AlMgAg<sub>2</sub>Se<sub>4</sub> in I-4 | r²SCAN+rVV10 | enthalpy of formation -0.66 eV atom⁻¹
CdMg<sub>2</sub>O<sub>3</sub> in Cc, evaluated at temperature T = 600 K | r²SCAN | percentage ratio of third-order to harmonic forces under classical thermal sampling 29 | percent 4-phonon contribution to τ⁻¹ of heat-carrying phonons 13 | percentage contribution of tunneling to thermal conductivity 6
CuSnSbTe3 in P21/m | r²SCAN+rVV10 | electronic DOS at the Fermi energy 0.26 per eV per atom
ErMgInS4 in Imma | HSE (remark: 4f levels left out) | calculated E<sub>gap</sub> 1.71 eV
KBiS2 in R-3m | r²SCAN shifted to the HSE06 gap with spin–orbit coupling | calculated absorption onset relative to the band gap 0.37 eV | direct absorption onset at α = 10 μm⁻¹ 2.25 eV | direct optical absorption coefficient α at λ = 589 nm 3.7 per μm | ideal solar cell efficiency η (thickness L = 0.5 μm, direct absorption) 18.8 %
AlGa<sub>2</sub>ZnLi<sub>3</sub>S<sub>7</sub> in P1 | r²SCAN+rVV10 | enthalpy of formation -1.20 eV atom⁻¹
VMoO5 in P1 | r²SCAN+U+rVV10 | E_above_hull 32 meV per atom | ρ 4.21 g cm⁻³
NiCeB<sub>4</sub> in I4/mmm | r²SCAN | incompressibility 198 GPa
ZrHfCSb in P-6m2 | r²SCAN | DOS at the Fermi level (SOC included) 0.46 per eV per atom
GaAgGeSe<sub>4</sub> in I-4 | r²SCAN+rVV10 | √⟨u_c²⟩ of Se at 298 K 0.114 Å | square root of the mean-square displacement (MSD) of Se along an axis normal to c at 298 K 0.112 Å
CdMgTeSe in R3m | r²SCAN+rVV10 | cell volume per atom 30.4 Å³ per atom
Y5PdSb2 in Pnma | r²SCAN+rVV10 | nearest-neighbour Y–Pd distance 2.80 Å | nearest-neighbour Y–Sb distance 3.11 Å
Mo2CoNiPt3 in P21/m | r²SCAN | enthalpy of formation -0.23 eV atom⁻¹
BeTe (001)/Mg interface | r²SCAN with HSE06 band edges (remark: this method failed a lab check: a barrier's change between two contacts on one III–V crystal; this method failed a lab check: a barrier's change between two nitrides or other such compounds on Si or Ge) | electron barrier height 1.91 eV | hole barrier height 0.50 eV
InCs<sub>6</sub>P<sub>3</sub> in P2<sub>1</sub>/m | r²SCAN+rVV10 | enthalpy of formation -0.52 eV atom⁻¹
Zr3C2P in P63/mmc | PET-MAD-S 1.6 (machine-learned potential) (remark: without LO-TO splitting) | highest Γ-point phonon frequency 576 cm^-1
Cd<sub>2</sub>ScLaCs<sub>2</sub>S<sub>6</sub> in Amm2, m/n superlattice, m = 2, n = 2 | r²SCAN (remark: doubtful) | effective mass of electrons 3.57 m0
AgBiSF2 in Cmcm | r²SCAN | V<sub>zz</sub>(Ag) -24.5 ×10²¹ V/m² | Ag-site field-gradient asymmetry parameter 0.02 | V<sub>zz</sub>(Bi) 38.4 ×10²¹ V/m² | Bi-site field-gradient asymmetry parameter 0.86 | magnitude of e²qQ/h at the Bi site 392 MHz | highest-frequency Bi NQR line 61.2 MHz
Fe<sub>67</sub>Nb<sub>7</sub>Ti<sub>7</sub>B<sub>19</sub> metallic glass (at.%) | r²SCAN (remark: a learned potential made the glass) | c<sub>v</sub> (harmonic, 100 K) 0.228 J g⁻¹ K⁻¹ | c<sub>v</sub> (harmonic, 150 K) 0.323 J g⁻¹ K⁻¹ | c<sub>v</sub> (harmonic, 200 K) 0.379 J g⁻¹ K⁻¹ | c<sub>v</sub> (harmonic, 250 K) 0.415 J g⁻¹ K⁻¹ | c<sub>v</sub> (harmonic, 300 K) 0.438 J g⁻¹ K⁻¹ | c<sub>v</sub> (harmonic, 400 K) 0.464 J g⁻¹ K⁻¹
LaBO<sub>3</sub> (011) (Pnma)/Ba<sub>3</sub>P<sub>2</sub>O<sub>8</sub> (0001) (R-3m) interface | r²SCAN+rVV10 with HSE06 band edges | barrier height for holes going from LaBO<sub>3</sub> to Ba<sub>3</sub>P<sub>2</sub>O<sub>8</sub> -0.04 eV | barrier height for electrons going from Ba<sub>3</sub>P<sub>2</sub>O<sub>8</sub> to LaBO<sub>3</sub> -0.36 eV
AlZnCoRh in F-43m | MACE-MPA-0 (machine-learned potential) | isotropic shear modulus μ (Hill approximation) 83.62 GPa | isotropic Young's modulus in the Voigt–Reuss–Hill (VRH) scheme 216.6 GPa | elastic stiffness c11 251.2 GPa | elastic stiffness c12 138.9 GPa | elastic stiffness c44 109.2 GPa | ν<sub>VRH</sub> 0.295
Ag2BiCl5 in C2/c | r²SCAN+rVV10 shifted to the HSE06 gap | direct absorption onset at α = 1 μm⁻¹ 3.35 eV | calculated absorption onset relative to the band gap 0.13 eV | direct absorption onset at α = 10 μm⁻¹ 3.93 eV | direct optical absorption coefficient α at λ = 589 nm 0.00 per μm | ideal solar cell efficiency η (thickness L = 0.5 μm, direct absorption) 1.9 %
Al<sub>4</sub>AgLa<sub>5</sub> in P4/mmm | r²SCAN | 11 component of the elastic stiffness tensor in Voigt notation 69.8 GPa | 12 component of the elastic stiffness tensor in Voigt notation 37.3 GPa | 13 component of the elastic stiffness tensor in Voigt notation 43.7 GPa | 33 component of the elastic stiffness tensor in Voigt notation 66.7 GPa | 44 component of the elastic stiffness tensor in Voigt notation 38.7 GPa | 66 component of the elastic stiffness tensor in Voigt notation 47.8 GPa
Sc5Co2 in C2/c | r²SCAN | reflectivity at 450 nm 54 % | reflectivity at 550 nm 54 % | reflectivity at 633 nm 55 % | reflectivity at 650 nm 55 %